DFT results

hexagonal Cu<sub>3</sub>Ir<sub>5</sub> (P-6m2) was studied in r2SCAN, where its mass per unit volume equals 17.81 g/cm3, its E<sub>hull</sub> (compound itself excluded from the hull) equals 55 meV per atom, its crystal binding energy relative to isolated atoms equals 5.86 eV atom⁻¹ and its N(E<sub>F</sub>) equals 0.68 per eV per atom.